First-principles data

DFT (r2SCAN) predicts that the barium vanadium arsenide BaV<sub>2</sub>As<sub>2</sub> [I4/mmm] has a distance to the convex hull of 0.0 meV atom⁻¹, a cohesive energy (E<sub>coh</sub>) of 4.30 eV atom⁻¹, a N(E<sub>F</sub>) of 0.42 per eV per atom, a bare Sommerfeld coefficient of 4.90 mJ/(mol K²) and a density of 5.81 g/cm^3.

DFT (r2SCAN) gives the silver palladium oxide AgPdO<sub>3</sub> [Cmmm] a distance to the convex hull of 12 meV atom⁻¹, a cohesive energy (E<sub>coh</sub>) of 3.46 eV atom⁻¹, a N(E<sub>F</sub>) of 0.41 per eV per atom, a bare Sommerfeld coefficient of 4.85 mJ/(mol K²) and a density of 7.40 g/cm^3.

DFT (r2SCAN) predicts that the Hf-Mo-Ga compound Hf<sub>2</sub>MoGa [P4/mmm] has a distance to the convex hull of 52 meV atom⁻¹, a cohesive energy (E<sub>coh</sub>) of 5.64 eV atom⁻¹, a N(E<sub>F</sub>) of 0.44 per eV per atom, a bare Sommerfeld coefficient of 4.16 mJ/(mol K²), a density of 12 g/cm^3 and a heat of formation with spin-orbit effects included of -0.346 eV atom⁻¹.

r2SCAN+rVV10 gives ordered RuTe<sub>0.5</sub>Se<sub>1.5</sub> [Pm] a distance to the convex hull of 142 meV atom⁻¹, a cohesive energy (E<sub>coh</sub>) of 4.37 eV atom⁻¹, a N(E<sub>F</sub>) of 0.15 per eV per atom, a bare Sommerfeld coefficient of 1.08 mJ/(mol K²), a density of 7.46 g/cm^3 and a heat of formation with spin-orbit effects included of -0.372 eV atom⁻¹.

DFT (r2SCAN) predicts that the Y-Ni-Ga compound Y<sub>2</sub>NiGa<sub>10</sub> [I4/mmm] has a distance to the convex hull of 38 meV atom⁻¹, a cohesive energy (E<sub>coh</sub>) of 3.60 eV atom⁻¹, a N(E<sub>F</sub>) of 0.20 per eV per atom, a bare Sommerfeld coefficient of 6.1 mJ/(mol K²) and a density of 6.58 g/cm^3.

DFT (r2SCAN) predicts that the Pd-Zn compound Pd<sub>4</sub>Zn [R-3m] has a distance to the convex hull of 77 meV atom⁻¹, a cohesive energy (E<sub>coh</sub>) of 3.79 eV atom⁻¹, a N(E<sub>F</sub>) of 0.72 per eV per atom, a bare Sommerfeld coefficient of 8.50 mJ/(mol K²) and a density of 11.14 g/cm^3.

DFT (r2SCAN) gives the lanthanum indium silicide La<sub>4</sub>In<sub>3</sub>Si [Pmm2] a distance to the convex hull of 34 meV atom⁻¹, a cohesive energy (E<sub>coh</sub>) of 4.11 eV atom⁻¹, a N(E<sub>F</sub>) of 0.51 per eV per atom, a bare Sommerfeld coefficient of 9.52 mJ/(mol K²) and a density of 6.13 g/cm^3.

DFT (r2SCAN) gives the neodymium zinc germanide Nd<sub>2</sub>Zn<sub>6</sub>Ge<sub>3</sub> [P-62m] a distance to the convex hull of 0.0 meV atom⁻¹, a N(E<sub>F</sub>) of 0.12 per eV per atom, a bare Sommerfeld coefficient of 3.2 mJ/(mol K²) and a density of 7.32 g/cm^3.